DFT results

Sr₂Pb₂ErCu₃O₈ (P4/mmm) / r2SCAN meta-GGA (remark: 4f levels left out) / energy above hull: 17 meV/atom / density: 7.88 g/cm³ / net moment without 4f moments: 0.00 μB per formula unit / formation energy with spin-orbit coupling: -1.908 eV/atom
barium cerium niobate (I4/m) / r²SCAN+U / energy above hull: 0.0 meV/atom / density: 6.28 g/cm³
HfCoSn (P6̄2m) / r2SCAN meta-GGA / elastic constant (C11): 253 GPa / elastic constant (C12): 84.2 GPa / elastic constant (C13): 121 GPa / elastic constant (C33): 185 GPa / elastic constant (C44): 111 GPa
ThTe(111)/rhombohedral Al₂O₃(0001) stack / r²SCAN+rVV10 / shortest distance across: 2.40 Å
AuAsO₄ (C2/c), molybdenum substitutional on arsenic (Mo_As), μ_i fixed by the host's decomposition phases / r²SCAN with HSE06 band edges / formation energy with Fermi level at valence band top (charge +1): -0.71 eV / formation energy with Fermi level at valence band top (charge 0): 1.38 eV / formation energy with Fermi level at valence band top (charge -1): 4.45 eV
Ga4As3P (P-43m), electrons / HSE06 + spin-orbit coupling / highest power factor over relaxation time (with a coefficient of at least 100 microvolt per K, 300 K): 13 ×10¹⁰ W/(m K² s)
α-arsenic(III) telluride (C2/m) / r²SCAN + spin-orbit coupling (remark: The undoped crystal's own electrons and holes change the coefficient by 10 μV/K or more up to 10¹⁹ per cm³ at 600 K and up to 10²⁰ at 900 K, and the second set's often at heavier doping and lower temperature too. Those values, of which some even have their sign reversed, hang on the gap, and on giving electrons and holes the same relaxation time. r2SCAN usually makes a gap too narrow. HSE06 gives these bands a gap of 0.58 eV) / undoped Seebeck coefficient (best conducting, 300 K): -244 μV/K / undoped Seebeck coefficient (best conducting, 600 K): -155 μV/K / undoped Seebeck coefficient (best conducting, 900 K): -130 μV/K / undoped Seebeck coefficient (second, 300 K): 258 μV/K / undoped Seebeck coefficient (second, 600 K): 35 μV/K / undoped Seebeck coefficient (second, 900 K): -92 μV/K
Sc₄Zn₃In (R3̄m) / r2SCAN meta-GGA / permittivity at 633 nm (ε1): -0.05 / permittivity at 633 nm (ε2): 20
Zr₂V₃Mo (R3̄m) / r2SCAN meta-GGA / mean interband ε2 from 800 to 2500 nm: 51
ScPtP (Pnma), n-type conduction / HSE06 + spin-orbit coupling / Seebeck coefficient at 600 K (doping 1e+18 per cm³): -16 μV/K / Seebeck coefficient at 600 K (doping 1e+19 per cm³): -17 μV/K / Seebeck coefficient at 600 K (doping 1e+20 per cm³): -28 μV/K / Seebeck coefficient at 600 K (doping 1e+21 per cm³): -31 μV/K
Eu₂ZnNiO₆ (P2₁/c) / HSE06 hybrid DFT / sizes of the largest moments within atomic spheres (Eu): 5.90 μB
Sr₃HfV₂O₉ (C2) / r²SCAN+U / Curie Weiss temperature: 29 K
MnWO₃ (R3̄) / HSE06 hybrid DFT / computed band gap: 0.64 eV
Zn₅Ga₄ (I4/mmm) / r2SCAN meta-GGA / electrons per atom (filled shells, Zn 3d): 10 / band centre from the Fermi level (filled shells, Zn 3d): -7.83 eV / electrons per atom (filled shells, Ga 4s): 1.3 / band centre from the Fermi level (filled shells, Ga 4s): -6.23 eV / electrons per atom (filled shells, Ga 4p): 2.4 / band centre from the Fermi level (filled shells, Ga 4p): -4.43 eV
Y₄In₃GaO₁₂ (P1̄) / GGA-PBEsol / formation energy: -2.68 eV/atom
C₁₆H₁₆ClMnN₂O₃ (P2₁) / r²SCAN+rVV10 / largest spin moment within a sphere: 3.20 μB / mean spin splitting in the top 1 eV of filled states: 0.006 eV / mean spin splitting in the bottom 1 eV of empty states: 0.006 eV / best other order less best altermagnet: -0.1 meV per magnetic atom